Simulation summary

With rSCAN, we obtain for NbCu$_2$Al [#99] a unit cell volume of 55.74 Å³ and a number of atoms in the cell of 4.
With PET-OMat-S (machine-learned potential), we obtain for Ni$_3$Cu$_3$Al$_2$ [#25] a unit-cell volume of 94.28 Å³ and a number of atoms in the cell of 8.